First-principles data

Compound	Symmetry	System	Functional	Remark	Result
CaZn2In	P4/mmm	on the lattice of CaAu2In	AM05	-	density of states within about 0.2 eV of the Fermi level 0.524 states/eV per atom; mean Fermi velocity 7.764 10⁵ m/s
Rb4OBr2	I4/mmm	electrons in the conduction band	r²SCAN + spin-orbit coupling	The undoped crystal's own electrons and holes change the coefficient by 10 μV/K or more up to 10¹⁸ per cm³ at 900 K, and the second set's often at heavier doping and lower temperature too. Those values hang on the gap, and on giving electrons and holes the same relaxation time. r2SCAN usually makes a gap too narrow. HSE06 gives these bands a gap of 1.70 eV	Seebeck coefficient at 600 K (doping 1e+18 per cm³) -469 μV/K; Seebeck coefficient at 600 K (doping 1e+19 per cm³) -275 μV/K; Seebeck coefficient at 600 K (doping 1e+20 per cm³) -108 μV/K
Ba2YAlO5	Imma	on the lattice of Ba2InAlO5	DFT-PBEsol	-	lowest optical phonon at the zone centre (negative if imaginary) -65.79 cm⁻¹
ordered Ga0.5Al0.5N	Pmc2_1	-	hybrid DFT (HSE06)	-	calculated least direct gap 4.38 eV; calculated band gap with spin-orbit coupling 4.37 eV
LaCuO3	Ama2	-	r²SCAN shifted to the HSE06 gap	-	refractive index at long wavelengths 2.33; electronic permittivity 5.41; refractive index at 589 nm 2.56; birefringence at long wavelengths 0.426; birefringence at 589 nm 0.617; onset of direct absorption at 1 per μm 2.67 eV
BiTeCl/PtTeS van der Waals heterostructure	-	-	r²SCAN+rVV10	-	binding energy 11.2 meV/Å²; spacing 3.20 Å; interface dipole -0.0717 eV
VWCr	I4mm	-	DFT (r2SCAN)	metallic, and in good metals electrons carry most of the heat	bulk over shear modulus 2.40; longitudinal sound speed 5.90 km/s; transverse sound speed 3.05 km/s; mean sound speed 3.42 km/s; Debye temperature 428 K; minimum lattice thermal conductivity 1.2 W/(m K)
LaAuSi	I-4m2	-	MACE-MPA-0 (machine-learned potential)	-	lowest optical phonon at the zone centre (negative if imaginary) 56.05 cm⁻¹
SnCSi	Imm2	-	SevenNet-l3i5 (machine-learned potential)	-	volume 17.3 Å³ per atom
BaPtH4	Immm	at 300 K	DFT (r2SCAN)	-	lattice thermal conductivity (a) 4.1 W/(m K); lattice thermal conductivity (b) 5.4 W/(m K); lattice thermal conductivity (c) 5.1 W/(m K)
Nb2CrZn	P4/mmm	-	r²SCAN+rVV10	-	calculated band gap 0.00 eV
Ba3Ti2O7	Fmm2	N on O's site, site 16e at 0.24 0.09 0.27, in the growth that favours it most	r²SCAN with HSE06 band edges	-	formation energy with Fermi level at valence band top (charge 0) 2.04 eV; formation energy with Fermi level at valence band top (charge -1) 3.78 eV